{"formula": "WNb5", "sg": "#65", "xc": "r2SCAN", "volume per atom [Å³/atom]": 17.6}
{"formula": "Sn2CaSe3", "sg": "#164", "xc": "WC", "volume per atom [Å³/atom]": 26.4}
{"formula": "Sc2PdS", "sg": "Cmcm", "xc": "r2SCAN+rVV10", "volume per atom [Å³/atom]": 18.2}
{"formula": "Pb2ZrO5", "sg": "P21/c", "xc": "r2SCAN+rVV10", "volume per atom [Å³/atom]": 14.8}